compound & symmetry & theory & result \\
\hline
NaCa₂Br₅ & Cmcm & r2SCAN+rVV10 & cell volume V 1104 Å³; number of atoms in the cell 32; volume per atom 34.50 Å³ \\
Zr₄CrSi₃ & I4/mcm & r2SCAN meta-GGA & cell volume (Z = 4) 566.4 Å³ \\
wurtzite CuCl & P63mc & MACE-MPA-0 (machine-learned potential) & unit cell volume (4 atoms) 80.25 Å³ \\
diamond-cubic Ge & Fd-3m & DFT-LDA & unit cell volume 177.7 Å³; number of atoms in the cell 8 \\